Simulation summary

MgVCl6 (R-3) by GAM (remark: another spin order may be lower) -> total spin moment 1.00 μB per formula unit
hexagonal Fe2O9Sr3W (P6_3/mmc) by PBE+U -> total spin moment 0.00 μB per formula unit
orthorhombic Co2STe (Pmmn) by r²SCAN+rVV10 -> total spin moment 0.00 μB per formula unit
tetragonal H4NbZr (P4/mmm) by r²SCAN -> total spin moment 0.00 μB per formula unit
FeS6F2 (P-1) by r²SCAN+rVV10 -> total spin moment 0.00 μB per formula unit
rhombohedral Al16CuLi15O32 (R-3m) by HSE -> total spin moment 0.00 μB per formula unit
orthorhombic Ga2Sc (Imma) by r²SCAN -> total spin moment 0.00 μB per formula unit
monoclinic AgSiTa3 (Pc) by r²SCAN -> total spin moment 0.00 μB per formula unit
tetragonal Co2GaHf2InIr2 (I-4) by GGA-PBEsol (remark: another spin order may be lower) -> total spin moment 1.95 μB per formula unit
tetragonal CuMgS4Zn2 (I-42m) by r²SCAN -> total spin moment 0.8 μB per formula unit
orthorhombic Ba2MnTe5U (Cmc2_1) by r²SCAN+rVV10 -> total spin moment 7.00 μB per formula unit
cubic Li9Mg7N8 (F-43m) by GGA-PBEsol -> total spin moment 0.00 μB per formula unit
tetragonal CrMo2N2Ta (P4mm) by GGA-PBEsol (remark: another spin order may be lower) -> total spin moment 1.67 μB per formula unit
Ti3CrN4 (R-3m) by HSE (remark: another spin order may be lower) -> total spin moment 1.82 μB per formula unit
KBaPt2As2 (P-6m2) by r²SCAN -> total spin moment 0.00 μB per formula unit
cubic CuIn4Pd3 (Im-3m) by r²SCAN -> total spin moment 0.00 μB per formula unit
Ni3InN (Pm-3m) by r²SCAN -> total spin moment 0.00 μB per formula unit
YPtCl7 (R3) by r²SCAN+rVV10 -> total spin moment 0.00 μB per formula unit
orthorhombic Al2O5Pb (Cmcm) by r²SCAN -> total spin moment 0.00 μB per formula unit
Heusler Co2TiSn (Fm-3m) by BLYP -> total spin moment 2.0 μB per formula unit
tetragonal Fe2PuSi2 (I4/mmm) by r²SCAN (remark: not the ground state; doubtful: it relaxed to a cell whose proportions differ from the given one's by over 8%) -> total spin moment 5.01 μB per formula unit
monoclinic K2O9Ti4 (C2/m) by r²SCAN -> total spin moment 0.00 μB per formula unit
orthorhombic LiNiO4P (Cmcm) by r²SCAN+U+rVV10 -> total spin moment 0.00 μB per formula unit
rhombohedral FeLaO3 (R-3c) by PBEsol+SOC (remark: other calculations of this phase find no net moment) -> total spin moment 3.67 μB per formula unit